Computed values

Ta2 Te1 in P4/nmm by r2SCAN+D4 -> energy barrier for interlayer sliding 2.73 meV/Å^2, energy barrier for interlayer sliding at the more resistant gap if two exist 2.73 meV/Å^2
AgVI3 in C2/m by r2SCAN+U+rVV10 -> energy barrier for interlayer sliding 1.59 meV/Å^2
As1 Se2 in C2 by r2SCAN+D4 -> energy barrier for interlayer sliding 3.84 meV/Å^2, energy barrier for interlayer sliding at the more resistant gap if two exist 3.84 meV/Å^2
P1 Se2 Zr2 in P6₃mc by r2SCAN+D4 -> energy barrier for interlayer sliding 0.94 meV/Å^2, energy barrier for interlayer sliding at the more resistant gap if two exist 0.94 meV/Å^2